Calculated properties

* amorphous Hf–Zr–Y–O–N (15.6 at.% Hf, 12.4 at.% Zr, 7.4 at.% Y, 59.4 at.% O and 5.2 at.% N): r2SCAN+rVV10 (remark: a learned potential made the glass) density d 7.24 g cm⁻³
* amorphous Sb18As8Te47Se27: r2SCAN+rVV10 (remark: a learned potential made the glass) volumetric mass density 5.454 g cm⁻³, Young's modulus 19.391 GPa, ⟨CN⟩ 2.447, average bond length d_avg 2.725 Å, formation energy -0.004 eV/atom
* amorphous CoSiB (atomic ratio Co:Si:B = 57:10:33): r2SCAN (remark: a learned potential made the glass) volumetric mass density 7.378 g cm⁻³, ⟨CN⟩ 11.38, average bond length d_avg 2.319 Å, formation energy -0.089 eV/atom
* cubic InTiPd₂ (space group Fm3̄m, No. 225): r2SCAN ρ_calc 9.51 g cm⁻³, energy relative to competing phases -26 meV per atom, cohesive energy per atom 4.44 eV/atom, density of states at the Fermi energy 0.84 per eV per atom
* monoclinic GaAuPd₂O₅ (space group P2₁/m, No. 11): r2SCAN ρ_calc 8.36 g cm⁻³, energy relative to competing phases 37 meV per atom, cohesive energy per atom 4.04 eV/atom
* tetragonal CoNiCa₂N₂ (space group P4₂/mnm, No. 136): r2SCAN ρ_calc 4.25 g cm⁻³
* tetragonal Bi₂LuO₄Br (space group P4/mmm, No. 123): r2SCAN ρ_calc 8.94 g cm⁻³, energy relative to competing phases -49 meV per atom, cohesive energy per atom 4.85 eV/atom
* hexagonal Al₃CdSb₅ (space group P6₃/mmc, No. 194): r2SCAN+rVV10 ρ_calc 5.48 g cm⁻³, energy relative to competing phases 257 meV per atom, cohesive energy per atom 2.87 eV/atom, density of states at the Fermi energy 0.41 per eV per atom
* tetragonal GaMnGe (space group I4/mmm, No. 139): r2SCAN ρ_calc 6.90 g cm⁻³
* orthorhombic ZrHf₂Si₂ (space group Pmc2₁, No. 26): r2SCAN ρ_calc 9.20 g cm⁻³, energy relative to competing phases 1 meV per atom, cohesive energy per atom 6.43 eV/atom, density of states at the Fermi energy 0.68 per eV per atom
* trigonal Co₃MnGe₂ (space group P3̄m1, No. 164): r2SCAN ρ_calc 8.89 g cm⁻³
* rhombohedral BiYRbH (space group R3m, No. 160): r2SCAN ρ_calc 4.243 g cm⁻³, mean nearest-neighbour distance 2.581 Å, cell length a 4.967 Å, length of lattice vector c 21.12 Å, average distance from the Y site to its first coordination shell 2.081 Å
* amorphous Al11Te89 oxide: r2SCAN+rVV10 (remark: a learned potential made the glass) volumetric mass density 5.335 g cm⁻³, Young's modulus 45.835 GPa, avg. CN of cations 4.005, average bond length d_avg 1.932 Å, formation energy -1.281 eV/atom
* amorphous Si77Zn23 oxide: r2SCAN+rVV10 (remark: a learned potential made the glass) volumetric mass density 2.653 g cm⁻³, Young's modulus 60.755 GPa, avg. CN of cations 3.954, average bond length d_avg 1.697 Å, formation energy -2.709 eV/atom
* amorphous GeSiSe (atomic ratio Ge:Si:Se = 36:5:59): r2SCAN+rVV10 (remark: a learned potential made the glass) volumetric mass density 4.378 g cm⁻³, Young's modulus 20.859 GPa, ⟨CN⟩ 2.783, average bond length d_avg 2.416 Å, formation energy -0.199 eV/atom
* rhombohedral RhLiSi₂O₆ (space group R3, No. 146): HSE06 ρ_calc 5.202 g cm⁻³, mean nearest-neighbour distance 1.791 Å, cell length a 4.798 Å, length of lattice vector c 12.58 Å, Rh-site bond length averaged over the 6 nearest neighbours 1.998 Å
* amorphous Fe65P21Zr8Ga6: r2SCAN (remark: a learned potential made the glass) volumetric mass density 6.994 g cm⁻³, formation energy -0.242 eV/atom
* CoHfS3 (space group P4/mmm): r2SCAN+rVV10 ρ_calc 7.12 g cm⁻³, energy relative to competing phases 324 meV per atom, cohesive energy per atom 5.14 eV/atom, density of states at the Fermi energy 0.36 per eV per atom
* triclinic SnNaSe₂ (space group P1̄, No. 2), without spin polarization: r2SCAN ρ_calc 4.09 g cm⁻³, cohesive energy per atom 3.13 eV/atom
* orthorhombic TiLa₃O₆ (space group Cmc2₁, No. 36): r2SCAN+U ρ_calc 5.76 g cm⁻³
* trigonal Sr₇K₂Te₈ (space group P3̄m1, No. 164): vdW-DF-cx ρ_calc 4.50 g cm⁻³, energy relative to competing phases 45 meV per atom
* tetragonal Sn₃Pt₄RhLa₂ (space group P4̄m2, No. 115): r2SCAN ρ_calc 11.7 g cm⁻³
* rhombohedral Nb₁₀S₁₆F₃ (space group R3m, No. 160): r2SCAN+rVV10 ρ_calc 4.51 g cm⁻³, cohesive energy per atom 5.66 eV/atom, density of states at the Fermi energy 0.199 per eV per atom
* BaAuIn2 (space group Cmcm): r2SCAN ρ_calc 8.16 g cm⁻³, cohesive energy per atom 3.20 eV/atom, density of states at the Fermi energy 0.455 per eV per atom